Simulation summary

DFT (PBEsol) predicts that gallium aluminum nitride (Ga₂AlN₃) (P3m1, #156) (-2% isotropic strain within the (0001) plane) has a ΔE vs. the undeformed cell of 13.35 meV/atom and an average in-plane normal stress (+ tensile, − compressive) of -9.437 GPa. r2SCAN+rVV10 predicts that Cs3K3HgCl8 (R-3m) has a minimum mercury–chlorine bond distance d_min of 2.72 angstrom, a minimum potassium–chlorine bond distance d_min of 3.10 angstrom and a minimum cesium–chlorine bond distance d_min of 3.40 angstrom. r2SCAN meta-GGA gives the La-Au-Ga compound LaAuGa (Imm2, #44) an interband ε2 averaged over 800–2500 nm of 34. HISS predicts that ordered Ge₀.₅Si₂.₅C (Pmm2, #25) (+3.6% uniaxial deformation along [100]) has a frequency of the lowest Γ-point optical mode (negative values denote imaginary frequencies) of 118.5 cm-1.